| Crystal | Space group | Theory | Result |
|---|---|---|---|
| LiNi6O6F | I4/mmm | r²SCAN+U | distance to the next valence band of its spin 0.01 eV |
| YCoFeO5 | P21/c | r²SCAN+U | distance to the next valence band of its spin 0.00 eV |
| FeRb3S3 | Cmce | r²SCAN+rVV10 | distance to the next valence band of its spin 0.00 eV |
| Br6PuY | C2 | r²SCAN+rVV10 | distance to the next valence band of its spin 0.17 eV |
| MnGaF5 | C2/c | r²SCAN+U | distance to the next valence band of its spin 0.73 eV |
| Cl6HgLiU | P312 | r²SCAN+rVV10 | distance to the next valence band of its spin 0.00 eV |
| CsCuMnBr6 | P1 | r²SCAN+U+rVV10 | distance to the next valence band of its spin 0.01 eV |
| Ra2Cu2VF12 | P-1 | r²SCAN+U | distance to the next valence band of its spin 0.03 eV |
| Be2Cl8NpTl | R-3 | r²SCAN+rVV10 | distance to the next valence band of its spin 0.11 eV; distance to the valence top of the other spin 1.49 eV |
| MnV3O9 | C2/c | r²SCAN+U | distance to the next valence band of its spin 0.27 eV |
| Ba2GaMnS5 | Cmc2_1 | r²SCAN+rVV10 | distance to the next valence band of its spin 0.62 eV |
| PdN2F3 | C2/m | r²SCAN+rVV10 | distance to the next valence band of its spin 0.10 eV |
| MnSe7Y4 | Cm | r²SCAN+rVV10 | distance to the next valence band of its spin 0.17 eV |